First-principles data

[PBEsol] Mo5Ge3 [I4/mcm, tetragonal], (211) surface plane: work function Φ = 4.57 eV
[r2SCAN] B2 ZrPd [Pm-3m], (100) surface, ending in Zr over Pd: work function Φ = 4.08 eV
[r2SCAN] A15 Mo3Si [Pm-3n], (110) surface, ending in Si over Mo: work function Φ = 4.64 eV
[r2SCAN] V5MoMn4 [P4/mmm], (101) surface, 8.5 Å film: work function Φ = 4.00 eV
[r2SCAN] Ta3ZnSe6 [P6322, hexagonal], (0001) surface plane: work function Φ = 4.44 eV
[r2SCAN] PtLaSi [P213, cubic], (201) surface plane: work function Φ = 3.47 eV
[PBEsol] Ca2PtAs2, (001) film, about 10 Å thick (on the ordered crystal's own axes), with P for the outermost As: work function Φ = 4.09 eV
[r2SCAN] CdHg2 [I4/mmm, tetragonal], (101) surface plane, top layer Cd, then Hg: work function Φ = 3.98 eV